{"formula": "NiCo3RhNb", "sg": "R3m", "xc": "DFT (PBEsol)", "enthalpy of mixing ΔH_mix from the F-43m end members NbRhNi4 and NbRhCo4 [meV atom⁻¹]": 13.81, "polycrystalline Poisson's ratio ν (Hill average)": 0.305, "longitudinal wave velocity of the polycrystalline aggregate [km/s]": 6.175, "v_t (polycrystal) [km/s]": 3.270, "Debye temperature derived from elastic moduli [K]": 476.2}